{"formula": "TaNb2C3", "sg": "P63/mmc", "xc": "isotropic Eliashberg theory in PBEsol", "isotropic Eliashberg Tc [K]": 9.6}
{"formula": "SrPdSi", "sg": "P213", "xc": "isotropic Eliashberg theory in PBEsol", "isotropic Eliashberg Tc [K]": 0.0}
{"formula": "rock-salt InP", "sg": "Fm-3m", "xc": "isotropic Eliashberg theory in PBEsol", "isotropic Eliashberg Tc [K]": 7.8}
{"formula": "YRu2Si2", "sg": "I4/mmm", "xc": "isotropic Eliashberg theory in r2SCAN", "isotropic Eliashberg Tc [K]": 0.0}
{"formula": "L21 MgNi2Sn", "xc": "isotropic Eliashberg theory in PBEsol", "isotropic Eliashberg Tc [K]": 0.0}
{"formula": "YScS2", "sg": "R-3m", "xc": "isotropic Eliashberg theory in r2SCAN", "isotropic Eliashberg Tc [K]": 6.1}
{"formula": "Lu2RuHg", "sg": "P4/mmm", "xc": "isotropic Eliashberg theory in PBEsol", "isotropic Eliashberg Tc [K]": 0.0}
{"formula": "NaYPt2As2", "sg": "P63/mmc", "xc": "isotropic Eliashberg theory in PBEsol", "isotropic Eliashberg Tc [K]": 6.1}
{"formula": "Pt2ZrAl", "sg": "P63/mmc", "xc": "isotropic Eliashberg theory in PBEsol", "isotropic Eliashberg Tc [K]": 0.3}
{"formula": "A15 Nb3Sb", "xc": "isotropic Eliashberg theory in PBEsol", "isotropic Eliashberg Tc [K]": 0.0, "observed": "superconducting temperature = 0.2 K (A15)"}
{"formula": "Li2RhIn", "sg": "F-43m", "xc": "isotropic Eliashberg theory in PBEsol", "isotropic Eliashberg Tc [K]": 0.0}
{"formula": "C15 CaPt2", "sg": "Fd-3m", "xc": "isotropic Eliashberg theory in r2SCAN", "isotropic Eliashberg Tc [K]": 0.8}
{"formula": "LaIrP", "sg": "I41md", "xc": "isotropic Eliashberg theory in PBEsol", "isotropic Eliashberg Tc [K]": 5.8, "observed": "superconducting temperature = 5.3 K"}
{"formula": "La4Th", "sg": "R-3m", "xc": "isotropic Eliashberg theory in PBEsol", "isotropic Eliashberg Tc [K]": 11.0}
{"formula": "Li2PdSi2", "sg": "I41/amd", "xc": "isotropic Eliashberg theory in r2SCAN", "isotropic Eliashberg Tc [K]": 0.9}
{"formula": "Zr4N3H", "sg": "Pm-3m", "xc": "isotropic Eliashberg theory in PBEsol", "isotropic Eliashberg Tc [K]": 7.6}